| crystal | symmetry | theory | result |
|---|---|---|---|
| tantalum sulfide Ta2S5 | P2/m | DFT-PBE | unit cell volume (Z = 1) 173.4 Å³ |
| InBAsBi | R3m | r2SCAN+D3(BJ) | unit cell volume (hexagonal axes, Z = 3) 264.3 Å³; volume per atom 22.02 Å³ |
| CaIrRuSi2 | I-4m2 | DFT-PBEsol | unit cell volume (10 atoms) 165.2 Å³ |
| In2B2Al3P7 | R3m | DFT-PBEsol | unit cell volume (hexagonal axes, 42 atoms) 806.5 Å³ |
| hafnium tantalum carbide HfTaC2 | R-3m | DFT (r2SCAN) | volume of the unit cell (hexagonal axes) 140.6 Å³; number of atoms in the cell 12 |
| sodium silver bismuth sulfide NaAgBi2S4 | C2/m | DFT (r2SCAN) | conventional cell volume (16 atoms) 368.0 Å³; volume per atom 23.00 Å³ |
| HfRhSn intermetallic | P-62m | DFT-PBEsol | conventional cell volume 166.2 Å³; number of atoms in the cell 9 |
| GaAl6BN8 | P3m1 | PET-OMat-S (machine-learned potential) | volume of the conventional unit cell (Z = 1) 163.7 Å³; volume per atom 10.23 Å³ |